Calculated properties

| Formula | Space group | Theory | Result |
|---|---|---|---|
| BaSrIn2N2 | Imma | PET-OMAD-S (machine-learned potential) | formation energy -0.45 eV/atom |
| Sc3Al2N5 | I-4m2 | r2SCAN | volume 12.8 Å³/atom |